- trigonal Al2Ta5C4N4 (P-3m1): r2SCAN meta-GGA magnetic moment 0.00 μB per formula unit
- tetragonal AgPdFe2 (P4/nmm): r2SCAN meta-GGA (remark: the magnetic order is undecided) magnetic moment 2.62 μB per formula unit
- orthorhombic Rh4Ni3 (Immm): r2SCAN meta-GGA magnetic moment per formula unit 5.96 μB
- rhombohedral Ge17P6Te3 (R-3c): r2SCAN+rVV10 total spin moment 0.00 μB per formula unit
- LiBiSe2 (R-3m): r2SCAN+rVV10 total magnetic moment 0.00 μB per formula unit
- orthorhombic RuPtP8F24 (Amm2): HSE06+D3 total magnetic moment 0.00 μB per formula unit
- tetragonal Co2VMg (P4/mmm): GGA-PBEsol (remark: other calculations of this phase find no net moment) magnetic moment 0.95 μB per formula unit
- triclinic PdSe2Br6 (P-1): r2SCAN+rVV10 total magnetic moment per formula unit 0.00 μB
- orthorhombic RuZrCaSrO6 (Pmmm): r2SCAN meta-GGA (remark: doubtful; another spin order may be lower) total magnetic moment 2.0 μB/formula unit
- tetragonal UOSe (P4/nmm): PBEsol+U total magnetic moment 2.00 μB/formula unit
- cubic Mn4Cu3SrO12 (Im-3): r2SCAN+U magnetic moment 9.0 μB per formula unit
- MnNbPt2 (P4/mmm): GGA-PBEsol total spin moment 1.91 μB/formula unit
- orthorhombic Ga3Ni5Ba (Pmma): r2SCAN meta-GGA total magnetic moment 0.00 μB/formula unit
- monoclinic RuCuBiS4 (P2_1): HSE06+D3 magnetic moment 0.00 μB/formula unit
- hexagonal Al2BaO4 (P6_3): r2SCAN+rVV10 net magnetic moment 0.00 μB per formula unit
- cubic Ta2Mn2O7 (Fd-3m): PW91+U (remark: not the ground state) magnetic moment 10.00 μB/formula unit
- Zn2SiO4 (R-3): r2SCANh net moment per formula unit 0.00 μB
- tetragonal Zn13MgP4Se8 (P-42m): r2SCAN+rVV10 magnetic moment 0.00 μB/formula unit
- tetragonal ScYLi2Ge2 (P-4m2): r2SCAN meta-GGA magnetic moment 0.00 μB/formula unit
- orthorhombic Mg3P2O8 (Cmce): r2SCAN meta-GGA magnetic moment per formula unit 0.00 μB
- BaCuSb (P63/mmc): r2SCAN+rVV10 magnetic moment 0.00 μB per formula unit
- tetragonal IrCoFeTi3 (I4/mmm): r2SCAN meta-GGA (remark: another spin order may be lower) total magnetic moment 1.69 μB per formula unit
- tetragonal Cd3HgTe4 (I-42m): r2SCAN+rVV10 total magnetic moment 0.00 μB per formula unit
- rhombohedral Ni3Li3TeO8 (R-3m): GGA-PBEsol (remark: another spin order may be lower) total magnetic moment 5.00 μB per formula unit